Computed values

| crystal | symmetry | case | theory | remark | result | measured |
|---|---|---|---|---|---|---|
| MnCo2Si2 | P-3m1 | - | r²SCAN | - | net moment 0.0 μB/atom | - |
| TiMoN2 | P4/mmm | (110) surface, ending in TiMoN2 over TiMoN2 | r²SCAN | - | tensile surface stress averaged over directions 7.5 N/m | - |
| AgCd2GaSe2S2 | Cm | (001) slab | r2SCAN+rVV10 | - | surface energy 0.4 J/m2 | - |
| Ba3Sc2NbO9 | P-3m1 | - | r²SCAN | - | plasma frequency 1.28 eV; rms Fermi velocity 1.76 ×10⁵ m/s; resistivity times mean free path 55.8 ×10⁻¹⁶ Ω m²; lowest plasma frequency 0.67 eV; highest plasma frequency 1.49 eV; resistivity times mean free path along best axis 41.2 ×10⁻¹⁶ Ω m² | - |
| SrBiCuSe3 | P21/m | - | r2SCAN+rVV10 | - | band centre from the valence band top (filled shells, Se 4p) -3.11 eV | - |
| CsTlCuCl4 | P2_1/m | - | r2SCAN+U+rVV10 | - | Curie Weiss temperature -4.6 K | - |
| Tl3Mn2Br3Cl4 | Immm | - | r2SCAN+U+rVV10 shifted to the HSE06 gap | - | onset of direct absorption at 1 per μm 4.57 eV; calculated onset above band gap 0.35 eV; onset of direct absorption at 10 per μm 4.92 eV; direct absorption at 589 nm 0.00 per μm; efficiency of an ideal solar cell 0.5 μm thick by direct absorption 0.0 % | - |
| YVO4 | I4_1/amd | - | GGA-PBEsol | - | calculated band gap 2.9 eV | band gap = 3.5 eV |
| monoclinic CaGa2O4 | - | N dopant on an O site, site 4e at 0.14 0.74 0.07 | r2SCAN with HSE06 band edges | - | transition level above valence band (+3/+2) 0.95 eV; transition level below conduction band (+3/+2) 3.93 eV; transition level above valence band (0/-1) 2.93 eV; transition level below conduction band (0/-1) 1.95 eV | - |
| Mg2Ti3O8 | P6_3mc | Al dopant on a Ti site | HSE | - | transition level above valence band (0/-1) 1.27 eV; transition level below conduction band (0/-1) 3.12 eV | - |
| MoTe4Br | P-1 | - | r2SCAN+rVV10 | - | bulk over shear modulus 2.14; longitudinal sound speed 2.51 km/s; transverse sound speed 1.35 km/s; mean sound speed 1.50 km/s; Debye temperature 143 K; minimum lattice thermal conductivity 0.30 W/(m K) | - |
| zinc-blende GeSi | - | - | a calculation of effective masses (r2SCAN on HSE06's structure, without spin-orbit coupling) | - | distance from the electrons' edge to the other spin's 0.00 eV; electrons' distance to the next band at their edge 0.74 eV; holes' least distance to the next band, among the states near their edge 0.00 eV; hole mass in the lightest direction 0.26 mₑ; hole mass in the heaviest direction 0.26 mₑ; distance from the holes' edge to the other spin's 0.00 eV | - |
| Cs2TlVSe4 | I-42m | Pb dopant on a Tl site, 1 in 4 | r²SCAN | - | net spin moment of the cell 1 μB; largest spin moment on one atom 0.698 μB | - |
| BaAu2SnS4 | C222_1 | F dopant on a S site, site 8c at 0.22 0.32 0.01, in the growth that favours it most | r2SCAN+rVV10 with HSE06 band edges | further charges may be stable | formation energy with Fermi level in mid gap 2.23 eV | - |
| Ge2O3F2 | P-1 | - | r²SCAN | - | mean Bader charge (Ge) 2.63 e; mean Bader charge (O) -1.26 e; mean Bader charge (F) -0.74 e | - |
| ZrTi4Ni2 | Cmmm | - | r²SCAN | - | mean Bader charge (Zr) 1.25 e; mean Bader charge (Ti) 0.60 e; mean Bader charge (Ni) -1.71 e | - |
| TiMo2TaS8 | P-6m2 | - | r2SCAN+rVV10 | - | density of states within about 0.4 eV of the Fermi level 0.289 states/eV per atom | - |
| BaMgO2 | P3121 | - | a calculation of effective masses (r2SCAN on HSE06's structure, without spin-orbit coupling) | - | electron mass in the lightest direction 0.44 mₑ; electron mass in the heaviest direction 0.49 mₑ; density-of-states mass of the electrons 0.46 mₑ; electrons' distance to the next band at their edge 1.10 eV; electrons' least distance to the next band, among the states near their edge 0.94 eV; distance from the electrons' edge to the other spin's 0.00 eV | - |
| LaTe2 | P4/nmm | hole transport | r2SCAN + SOC | The undoped crystal's own electrons and holes change the coefficient by 10 μV/K or more up to 10²⁰ per cm³ at 300 K, up to 10²¹ at 600 K and up to 10²¹ at 900 K, and the second set's often at heavier doping and lower temperature too. Those values hang on the overlap, and on giving electrons and holes the same relaxation time. r2SCAN can close a real gap | Seebeck coefficient at 600 K (doping 1e+18 per cm³) 2 μV/K; Seebeck coefficient at 600 K (doping 1e+19 per cm³) 2 μV/K; Seebeck coefficient at 600 K (doping 1e+20 per cm³) 2 μV/K; Seebeck coefficient at 600 K (doping 1e+21 per cm³) 0 μV/K | - |
| NaBeAs | P6_3/mmc | - | r²SCAN | - | hole mass (in the ab plane) 0.35 m_e; hole mass (along c) 6.2 m_e | - |
| weberite-type Sm3TaO7 | Cmcm | - | r²SCAN | - | bulk over shear modulus 1.84; longitudinal sound speed 6.02 km/s; transverse sound speed 3.38 km/s; mean sound speed 3.76 km/s; Debye temperature 464 K; minimum lattice thermal conductivity 1.2 W/(m K) | - |
| V3Ru5 | Cmmm | - | r²SCAN | - | nearest neighbours (V–Ru) 2.47 Å; nearest neighbours (Ru–Ru) 2.62 Å | - |
| LiPd | P-6m2 | - | r²SCAN | - | interband ε2 (0.5 eV) 19; interband ε2 (0.75 eV) 16; interband ε2 (1 eV) 15; interband ε2 (1.25 eV) 12; interband ε2 (1.5 eV) 10; interband ε2 (2 eV) 6.6 | - |
| Y8Si11 | Imm2 | (013) slab, a half layer of Si termination above Y | r²SCAN | - | work function 3.8 eV | - |
| MgCu2 | Fd-3m | - | r²SCAN | - | mean Bader basin volume (Mg) 6.2 Å³; mean Bader basin volume (Cu) 17.9 Å³ | - |
| Co2AuTe4 | Fd-3m | - | r²SCAN | - | absorption of a small sphere in water (400 to 700 nm) 16 μm²/μm³; absorption of a small sphere in water (700 to 1350 nm) 5.7 μm²/μm³ | - |
| Ho4Ga2AlSi2 | C2/m | - | r²SCAN | - | energy of formation -0.8 eV/atom | - |
| Tl3Mg2MnCl9 | P-3m1 | - | r2SCAN+U+rVV10 | - | mean electron mass 0.43 m_e | - |
| ThMgAsN | R-3m | - | HSE | - | calculated band gap 2.0 eV | - |
| Sc2MgPd | P4/mmm | - | r²SCAN | - | field gradient Vzz (Sc) 1.61 ×10²¹ V/m²; field gradient's asymmetry (Sc) 0.29; quadrupole coupling size (Sc) 8.56 MHz; highest NQR line (Sc) 1.82 MHz; field gradient Vzz (Mg) -0.93 ×10²¹ V/m²; field gradient's asymmetry (Mg) 0.00 | - |
| KRbRuO2Cl4 | I-4m2 | - | LDA | doubtful: it includes the strain energy of another functional's geometry | energy of formation -1.4 eV/atom | - |
| BaZr(PO4)2 | P-3 | - | r²SCAN | - | bulk modulus 36 GPa | - |